{"compound": "calcium peroxide (CaO2)", "space_group": "C2/c", "method": "DFT (r2SCAN)", "vib. entropy (50 K) [J/(mol K)]": 1.8, "vib. entropy (100 K) [J/(mol K)]": 11.1, "vib. entropy (200 K) [J/(mol K)]": 36.9, "vib. entropy (298 K) [J/(mol K)]": 58.8, "vib. entropy (600 K) [J/(mol K)]": 104.7, "vib. entropy (1000 K) [J/(mol K)]": 141.3}
{"compound": "rock-salt CsF", "space_group": "Fm-3m", "method": "DFT (r2SCAN)", "vib. entropy (50 K) [J/(mol K)]": 18.8, "vib. entropy (100 K) [J/(mol K)]": 42.4, "vib. entropy (200 K) [J/(mol K)]": 73.0, "vib. entropy (298 K) [J/(mol K)]": 92.2, "vib. entropy (600 K) [J/(mol K)]": 126.6, "vib. entropy (1000 K) [J/(mol K)]": 152.0, "experiment": "standard entropy 93 J/(mol K) (298 K)"}
{"compound": "Ba₂Ge", "space_group": "Pnma", "method": "DFT (r2SCAN)", "vib. entropy (50 K) [J/(mol K)]": 36.0, "vib. entropy (100 K) [J/(mol K)]": 76.5, "vib. entropy (200 K) [J/(mol K)]": 125.1, "vib. entropy (298 K) [J/(mol K)]": 154.2, "vib. entropy (600 K) [J/(mol K)]": 206.4, "vib. entropy (1000 K) [J/(mol K)]": 244.5}
{"compound": "CaBiGaB₂O₇", "space_group": "Cmm2", "method": "DFT (r2SCAN)", "vib. entropy (50 K) [J/(mol K)]": 14, "vib. entropy (100 K) [J/(mol K)]": 50, "vib. entropy (200 K) [J/(mol K)]": 128, "vib. entropy (298 K) [J/(mol K)]": 198, "vib. entropy (600 K) [J/(mol K)]": 361, "vib. entropy (1000 K) [J/(mol K)]": 502}
{"compound": "SrPd", "space_group": "Cmcm", "method": "DFT (r2SCAN)", "vib. entropy (50 K) [J/(mol K)]": 16.4, "vib. entropy (100 K) [J/(mol K)]": 41.4, "vib. entropy (200 K) [J/(mol K)]": 73.0, "vib. entropy (298 K) [J/(mol K)]": 92.4, "vib. entropy (600 K) [J/(mol K)]": 127.0, "vib. entropy (1000 K) [J/(mol K)]": 152.4}
{"compound": "Ag(O2)F", "space_group": "C2221", "method": "DFT (r2SCAN)", "vib. entropy (50 K) [J/(mol K)]": 24.0, "vib. entropy (100 K) [J/(mol K)]": 55.2, "vib. entropy (200 K) [J/(mol K)]": 103.6, "vib. entropy (298 K) [J/(mol K)]": 136.8, "vib. entropy (600 K) [J/(mol K)]": 200.0, "vib. entropy (1000 K) [J/(mol K)]": 248.4}
{"compound": "Mn₃Ni", "space_group": "P6₃/mmc", "method": "DFT (r2SCAN)", "vib. entropy (50 K) [J/(mol K)]": 6.8, "vib. entropy (100 K) [J/(mol K)]": 32.8, "vib. entropy (200 K) [J/(mol K)]": 83.6, "vib. entropy (298 K) [J/(mol K)]": 119.2, "vib. entropy (600 K) [J/(mol K)]": 186.4, "vib. entropy (1000 K) [J/(mol K)]": 236.8}
{"compound": "SrSc4Si5O17", "space_group": "P21/m", "method": "DFT (r2SCAN)", "vib. entropy (50 K) [J/(mol K)]": 19, "vib. entropy (100 K) [J/(mol K)]": 86, "vib. entropy (200 K) [J/(mol K)]": 256, "vib. entropy (298 K) [J/(mol K)]": 416, "vib. entropy (600 K) [J/(mol K)]": 783, "vib. entropy (1000 K) [J/(mol K)]": 1099}
{"compound": "KNa₂GaO₃", "space_group": "Pnma", "method": "DFT (r2SCAN)", "vib. entropy (50 K) [J/(mol K)]": 13.3, "vib. entropy (100 K) [J/(mol K)]": 50.4, "vib. entropy (200 K) [J/(mol K)]": 122.5, "vib. entropy (298 K) [J/(mol K)]": 177.8, "vib. entropy (600 K) [J/(mol K)]": 288.4, "vib. entropy (1000 K) [J/(mol K)]": 375.2}
{"compound": "TlPdF₃", "space_group": "Pm3̄m", "method": "DFT (r2SCAN)", "vib. entropy (50 K) [J/(mol K)]": 37.5, "vib. entropy (100 K) [J/(mol K)]": 83.0, "vib. entropy (200 K) [J/(mol K)]": 148.0, "vib. entropy (298 K) [J/(mol K)]": 192.0, "vib. entropy (600 K) [J/(mol K)]": 275.5, "vib. entropy (1000 K) [J/(mol K)]": 338.0}
{"compound": "Cs2Rb2ZnBi2", "space_group": "R-3m", "method": "r²SCAN+rVV10", "vib. entropy (50 K) [J/(mol K)]": 129.5, "vib. entropy (100 K) [J/(mol K)]": 233.1, "vib. entropy (200 K) [J/(mol K)]": 347.9, "vib. entropy (298 K) [J/(mol K)]": 416.5, "vib. entropy (600 K) [J/(mol K)]": 537.6, "vib. entropy (1000 K) [J/(mol K)]": 626.5}
{"compound": "Gd2S3-type Y2O3", "space_group": "Pnma", "method": "DFT (r2SCAN)", "vib. entropy (50 K) [J/(mol K)]": 5.5, "vib. entropy (100 K) [J/(mol K)]": 23.5, "vib. entropy (200 K) [J/(mol K)]": 67.0, "vib. entropy (298 K) [J/(mol K)]": 104.0, "vib. entropy (600 K) [J/(mol K)]": 182.0, "vib. entropy (1000 K) [J/(mol K)]": 243.5, "experiment": "Y2O3 (cubic, Ia-3): standard entropy 99 J/(mol K) (298 K)"}